DFT results

Calculations on LaNbO4 [P2/c] with r²SCAN yield a density of states effective mass for electrons of 3.2 m0, a CB effective density of states at 300 K of 1.4e+20 per cm³, a gap to the next-higher conduction band of 0.05 eV, a mh* of 2.3 m0, a DOS effective mass m*_DOS (holes) of 2.3 m0 and an effective valence band density of states (300 K) of 8.8e+19 per cm³. Calculations on RaLuSi4N7 [P63mc] with r²SCAN yield a density of states effective mass for electrons of 0.46 m0, a CB effective density of states at 300 K of 7.7e+18 per cm³, a gap to the next-higher conduction band of 0.19 eV, a mh* of 2.3 m0, a DOS effective mass m*_DOS (holes) of 6.3 m0 and an effective valence band density of states (300 K) of 3.9e+20 per cm³. Calculations on FrTl(SO4)2 [R-3] with r²SCAN yield a density of states effective mass for electrons of 1.5 m0, a CB effective density of states at 300 K of 4.6e+19 per cm³, a gap to the next-higher conduction band of 3.60 eV, a mh* of 5.8 m0, a DOS effective mass m*_DOS (holes) of 12 m0 and an effective valence band density of states (300 K) of 1.1e+21 per cm³. With r²SCAN+rVV10, we obtain for RbAuThS3 [Cmcm] a density of states effective mass for electrons of 0.46 m0, a CB effective density of states at 300 K of 7.9e+18 per cm³, a gap to the next-higher conduction band of 0.06 eV, a mh* of 1.3 m0, a DOS effective mass m*_DOS (holes) of 3.0 m0 and an effective valence band density of states (300 K) of 1.3e+20 per cm³. With r²SCAN+rVV10, we obtain for K2NbI2Br4 [C2/m] a density of states effective mass for electrons of 4.4 m0, a CB effective density of states at 300 K of 2.3e+20 per cm³, a ΔE to next CB (same spin) of 0.00 eV, a mh* of 14 m0, a DOS effective mass m*_DOS (holes) of 12 m0 and an effective valence band density of states (300 K) of 1e+21 per cm³. With r²SCAN, we obtain for Sr2ZnPoO6 [C2/m] a density of states effective mass for electrons of 0.48 m0, a CB effective density of states at 300 K of 8.4e+18 per cm³, a gap to the next-higher conduction band of 5.00 eV, a mh* of 0.97 m0, a DOS effective mass m*_DOS (holes) of 2.3 m0 and an effective valence band density of states (300 K) of 8.7e+19 per cm³. Calculations on Ca6EuO(PO4)4 [R-3m] with r²SCAN yield a density of states effective mass for electrons of 0.39 m0, a CB effective density of states at 300 K of 6e+18 per cm³, a ΔE to next CB (same spin) of 1.08 eV, an energy offset to the CBM of the other spin channel of 0.14 eV, a DOS effective mass m*_DOS (holes) of 21 m0 and an effective valence band density of states (300 K) of 2.4e+21 per cm³. Calculations on Cs2Co2PtSe4 [Fmmm] with r²SCAN+rVV10 yield a density of states effective mass for electrons of 2.6 m0, a CB effective density of states at 300 K of 1.1e+20 per cm³, a ΔE to next CB (same spin) of 0.56 eV, a mh* of 5.1 m0, a DOS effective mass m*_DOS (holes) of 7.6 m0 and an effective valence band density of states (300 K) of 5.3e+20 per cm³. With r²SCAN, we obtain for Tl4AcNp3O12 [Im-3m] a density of states effective mass for electrons of 5.7 m0, a CB effective density of states at 300 K of 3.4e+20 per cm³, a ΔE to next CB (same spin) of 0.00 eV, a mh* of 48 m0, a DOS effective mass m*_DOS (holes) of 12 m0 and an effective valence band density of states (300 K) of 1e+21 per cm³. Calculations on CuScSnSe3 [Cmcm] with r²SCAN yield a density of states effective mass for electrons of 1.7 m0, a CB effective density of states at 300 K of 5.5e+19 per cm³, a gap to the next-higher conduction band of 0.31 eV, a mh* of 0.98 m0, a DOS effective mass m*_DOS (holes) of 2.7 m0 and an effective valence band density of states (300 K) of 1.1e+20 per cm³. Calculations on Na2TlInO4 [P2/m] with r²SCAN yield a density of states effective mass for electrons of 0.29 m0, a CB effective density of states at 300 K of 3.9e+18 per cm³, a gap to the next-higher conduction band of 3.68 eV, a mh* of 3.7 m0, a DOS effective mass m*_DOS (holes) of 8.4 m0 and an effective valence band density of states (300 K) of 6.1e+20 per cm³. Calculations on Ca3P2F [C2/c] with r²SCAN yield a density of states effective mass for electrons of 3.3 m0, a CB effective density of states at 300 K of 1.5e+20 per cm³, a gap to the next-higher conduction band of 0.32 eV, a mh* of 1.4 m0, a DOS effective mass m*_DOS (holes) of 2.0 m0 and an effective valence band density of states (300 K) of 6.9e+19 per cm³. With r²SCAN+rVV10, we obtain for SmYGeI2 [P3m1] a density of states effective mass for electrons of 1.1 m0, a CB effective density of states at 300 K of 3e+19 per cm³, a gap to the next-higher conduction band of 2.47 eV, a mh* of 0.98 m0, a DOS effective mass m*_DOS (holes) of 2.0 m0 and an effective valence band density of states (300 K) of 6.9e+19 per cm³. With r²SCAN+U, we obtain for Ba2LuUO6 [Fm-3m] a density of states effective mass for electrons of 13 m0, a CB effective density of states at 300 K of 1.2e+21 per cm³, a ΔE to next CB (same spin) of 0.00 eV, a DOS effective mass m*_DOS (holes) of 35 m0, an effective valence band density of states (300 K) of 5.2e+21 per cm³ and an E(VB) − E(VB−1) in the spin channel of the valence-band maximum of 1.09 eV. With r²SCAN, we obtain for CaCr2Se4 [P2/m] a density of states effective mass for electrons of 1.0 m0, a CB effective density of states at 300 K of 2.5e+19 per cm³, a ΔE to next CB (same spin) of 0.59 eV, an energy offset to the CBM of the other spin channel of 0.44 eV, a mh* of 1.1 m0 and a DOS effective mass m*_DOS (holes) of 0.81 m0. With r²SCAN+rVV10, we obtain for Cd3In2Br8 [C2/m] a density of states effective mass for electrons of 0.70 m0, a CB effective density of states at 300 K of 1.5e+19 per cm³, a gap to the next-higher conduction band of 0.22 eV, a mh* of 1.2 m0, a DOS effective mass m*_DOS (holes) of 2.9 m0 and an effective valence band density of states (300 K) of 1.2e+20 per cm³. Calculations on C6H4LiNO3 [C2/c] with r²SCAN+rVV10 yield a density of states effective mass for electrons of 3.2 m0, a CB effective density of states at 300 K of 1.5e+20 per cm³, a gap to the next-higher conduction band of 0.19 eV, a mh* of 19 m0, a DOS effective mass m*_DOS (holes) of 14 m0 and an effective valence band density of states (300 K) of 1.4e+21 per cm³. With r²SCAN, we obtain for CuMo2SbO8 [C2/c] a density of states effective mass for electrons of 4.6 m0, a CB effective density of states at 300 K of 2.5e+20 per cm³, a gap to the next-higher conduction band of 0.00 eV, a mh* of 7.4 m0, a DOS effective mass m*_DOS (holes) of 9.6 m0 and an effective valence band density of states (300 K) of 7.5e+20 per cm³. Calculations on NaPb2CeS4 [P2/m] with r²SCAN+rVV10 yield a density of states effective mass for electrons of 4.4 m0, a CB effective density of states at 300 K of 2.3e+20 per cm³, a ΔE to next CB (same spin) of 0.01 eV, a DOS effective mass m*_DOS (holes) of 17 m0, an effective valence band density of states (300 K) of 1.8e+21 per cm³ and an E(VB) − E(VB−1) in the spin channel of the valence-band maximum of 0.00 eV. Calculations on Cs2N2S [C2/c] with r²SCAN+rVV10 yield a density of states effective mass for electrons of 2.4 m0, a CB effective density of states at 300 K of 9.5e+19 per cm³, a gap to the next-higher conduction band of 0.00 eV, a mh* of 2.6 m0, a DOS effective mass m*_DOS (holes) of 6.7 m0 and an effective valence band density of states (300 K) of 4.3e+20 per cm³. Calculations on hexagonal perovskite CsCdCl3 with r²SCAN+rVV10 yield a density of states effective mass for electrons of 0.47 m0, a CB effective density of states at 300 K of 8.1e+18 per cm³, a gap to the next-higher conduction band of 0.00 eV, a mh* of 1.8 m0, a DOS effective mass m*_DOS (holes) of 7.5 m0 and an effective valence band density of states (300 K) of 5.2e+20 per cm³. Calculations on BeFe2PaO6 [P1] with r²SCAN+U yield a density of states effective mass for electrons of 19 m0, a CB effective density of states at 300 K of 2e+21 per cm³, a ΔE to next CB (same spin) of 0.11 eV, a mh* of 21 m0, a DOS effective mass m*_DOS (holes) of 15 m0 and an effective valence band density of states (300 K) of 1.4e+21 per cm³. With r²SCAN+rVV10, we obtain for ordered Cs1.5K0.5AuAs [Pm] a density of states effective mass for electrons of 0.42 m0, a CB effective density of states at 300 K of 6.7e+18 per cm³, a gap to the next-higher conduction band of 0.69 eV, a mh* of 1.8 m0, a DOS effective mass m*_DOS (holes) of 1.9 m0 and an effective valence band density of states (300 K) of 6.3e+19 per cm³. With r²SCAN, we obtain for Cu2HfTe2Se [C2/m] a density of states effective mass for electrons of 0.74 m0, a CB effective density of states at 300 K of 1.6e+19 per cm³, a gap to the next-higher conduction band of 0.43 eV, a mh* of 0.26 m0, a DOS effective mass m*_DOS (holes) of 0.48 m0 and an effective valence band density of states (300 K) of 8.5e+18 per cm³. Calculations on CsNiO2 [C2/c] with r²SCAN+U yield a density of states effective mass for electrons of 25 m0, a CB effective density of states at 300 K of 3.2e+21 per cm³, a ΔE to next CB (same spin) of 0.01 eV, a mh* of 6.2 m0, a DOS effective mass m*_DOS (holes) of 12 m0 and an effective valence band density of states (300 K) of 1.1e+21 per cm³. Calculations on KMn(SO4)2 [C2/m] with r²SCAN+U yield a density of states effective mass for electrons of 21 m0, a CB effective density of states at 300 K of 2.5e+21 per cm³, a ΔE to next CB (same spin) of 2.31 eV, a mh* of 6.8 m0, a DOS effective mass m*_DOS (holes) of 8.0 m0 and an effective valence band density of states (300 K) of 5.6e+20 per cm³. With r²SCAN, we obtain for Sr6MnN5 [P63/mcm] a density of states effective mass for electrons of 6.1 m0, a CB effective density of states at 300 K of 3.7e+20 per cm³, a ΔE to next CB (same spin) of 0.00 eV, a mh* of 31 m0, a DOS effective mass m*_DOS (holes) of 12 m0 and an effective valence band density of states (300 K) of 1.1e+21 per cm³. With r²SCAN, we obtain for Rb2MnFe(CN)6 [R-3m] a density of states effective mass for electrons of 7.9 m0, a CB effective density of states at 300 K of 5.6e+20 per cm³, a ΔE to next CB (same spin) of 0.02 eV, a DOS effective mass m*_DOS (holes) of 31 m0, an effective valence band density of states (300 K) of 4.4e+21 per cm³ and an E(VB) − E(VB−1) in the spin channel of the valence-band maximum of 0.00 eV. With r²SCAN, we obtain for CsGdZnO3 [Cmcm] a density of states effective mass for electrons of 0.38 m0, a CB effective density of states at 300 K of 6e+18 per cm³, a ΔE to next CB (same spin) of 1.18 eV, a mh* of 4.9 m0, a DOS effective mass m*_DOS (holes) of 8.1 m0 and an effective valence band density of states (300 K) of 5.8e+20 per cm³. With r²SCAN, we obtain for La3SbO7 [Cmcm] a density of states effective mass for electrons of 0.68 m0, a CB effective density of states at 300 K of 1.4e+19 per cm³, a gap to the next-higher conduction band of 1.16 eV, a mh* of 2.3 m0, a DOS effective mass m*_DOS (holes) of 3.3 m0 and an effective valence band density of states (300 K) of 1.5e+20 per cm³. With r²SCAN, we obtain for NaHgF3 [P213] a density of states effective mass for electrons of 0.49 m0, a CB effective density of states at 300 K of 8.6e+18 per cm³, a gap to the next-higher conduction band of 2.64 eV, a mh* of 3.2 m0, a DOS effective mass m*_DOS (holes) of 16 m0 and an effective valence band density of states (300 K) of 1.5e+21 per cm³. Calculations on Am(BH4)2 [Fdd2] with r²SCAN yield a density of states effective mass for electrons of 0.35 m0, a CB effective density of states at 300 K of 5.3e+18 per cm³, a ΔE to next CB (same spin) of 0.56 eV, an energy offset to the CBM of the other spin channel of 0.64 eV, a mh* of 4.4 m0 and a DOS effective mass m*_DOS (holes) of 2.5 m0.